Calculated properties

With DFT-r2SCAN, we obtain for LaCuSn (#186) (remark: doubtful: this method may have relaxed the cell to another structure than the given one) a conventional cell volume of 151.0 Å³ and a number of atoms in the cell of 6.

Calculations on In$_3$BSb$_4$ (#6) with PET-OMat-S (machine-learned potential) yield a conventional cell volume (Z = 1) of 250.0 Å³.

Calculations on TaNbCo$_4$ (#164) with DFT-PBEsol yield a conventional cell volume of 146.8 Å³ and a number of formula units Z of 2.

Calculations on Sr2Si3 (Cmcm) with DFT-r2SCAN yield a conventional cell volume of 492.4 Å³ and a number of formula units Z of 4.

Calculations on BaCdO2 (P3121) with DFT-HSE06 yield a conventional cell volume of 235.0 Å³ and a number of formula units Z of 3.

Calculations on Hf$_2$IrAl$_8$ (#123) with DFT-r2SCAN yield a conventional cell volume of 185.0 Å³, a number of atoms in the cell of 11 and a volume per atom of 16.82 Å³.

Calculations on LuZrN$_2$ (#166) with MACE-MPA-0 (machine-learned potential) yield a conventional cell volume (hexagonal axes) of 151.2 Å³ and a number of atoms in the cell of 12.

With LDA+U, we obtain for H$_2$NiO$_2$ (#164) a conventional cell volume (Z = 1) of 35.50 Å³ and a volume per atom of 7.100 Å³.

With MS1, we obtain for BAl2N3 (Cc) a conventional cell volume of 211.5 Å³, a number of atoms in the cell of 24 and a volume per atom of 8.812 Å³.

With AM05, we obtain for Rb (#225) a conventional cell volume of 292.7 Å³ and a number of atoms in the cell of 4.

Calculations on ordered RuGa$_{0.5}$Al$_{0.5}$ (#123) with DFT-PBEsol yield a conventional cell volume (4 atoms) of 53.05 Å³ and a volume per atom of 13.26 Å³.

With r2SCAN+rVV10, we obtain for Zr3Pb2B4 (P-3m1) a conventional cell volume (Z = 1) of 137.6 Å³.